{"formula": "CsI2Cl", "sg": "R-3m", "xc": "hybrid DFT (HSE06)", "volume of the unit cell (hexagonal axes, Z = 3) [Å³]": 567.7}
{"formula": "LiCdI3", "sg": "C2/m", "xc": "rev-vdW-DF2", "volume of the unit cell (Z = 4) [Å³]": 743.0}
{"formula": "3R-molybdenum disulfide", "xc": "HSE06+D3", "volume of the unit cell (hexagonal axes) [Å³]": 149.2, "number of formula units Z": 3, "volume per atom [Å³]": 16.58}
{"formula": "trigonal Al₂SeTe₃Tl₂", "sg": "P3m1", "xc": "rVV10", "volume of the unit cell [Å³]": 265.5, "number of formula units Z": 1}
{"formula": "simple cubic bismuth", "sg": "Pm3̄m", "xc": "SCAN", "volume of the unit cell [Å³]": 33.64, "number of atoms in the cell": 1}
{"formula": "rhombohedral SiSn₇", "sg": "R3m", "xc": "DFT (LDA)", "volume of the unit cell (hexagonal axes) [Å³]": 747.0, "number of formula units Z": 3}
{"formula": "EuSiF6", "sg": "R-3m", "xc": "r²SCAN+rVV10", "volume of the unit cell (hexagonal axes) [Å³]": 275.8, "number of formula units Z": 3}
{"formula": "Na2TcF6", "sg": "P42/mnm", "xc": "DFT (r2SCAN)", "volume of the unit cell [Å³]": 251.1, "number of atoms in the cell": 18, "volume per atom [Å³]": 13.95}